DFT results

[DFT (r2SCAN)] Fe5Rh2Pt5 in C2/m: energy above hull = 91 meV/atom, cohesive energy = 5.43 eV/atom, states at Fermi level = 0.69 per eV per atom, unenhanced Sommerfeld coefficient = 19.6 mJ/(mol K²), density = 14.4 g/cm³, formation energy with spin-orbit coupling = -0.200 eV/atom
[DFT (r2SCAN)] Ag14AlSn in Amm2: energy above hull = 34 meV/atom, cohesive energy = 2.92 eV/atom, states at Fermi level = 0.25 per eV per atom, unenhanced Sommerfeld coefficient = 9.3 mJ/(mol K²), density = 9.78 g/cm³, formation energy with spin-orbit coupling = 0.014 eV/atom
[DFT (r2SCAN)] ordered Hf0.25Zr0.75Nb2 in R3m: energy above hull = 63 meV/atom, cohesive energy = 6.19 eV/atom, states at Fermi level = 1.79 per eV per atom, unenhanced Sommerfeld coefficient = 12.69 mJ/(mol K²), density = 8.24 g/cm³, formation energy with spin-orbit coupling = 0.055 eV/atom
[DFT (r2SCAN)] Cu5ZnAl4 in P4/mmm: energy above hull = 42 meV/atom, cohesive energy = 3.71 eV/atom, states at Fermi level = 0.23 per eV per atom, unenhanced Sommerfeld coefficient = 5.5 mJ/(mol K²), density = 6.38 g/cm³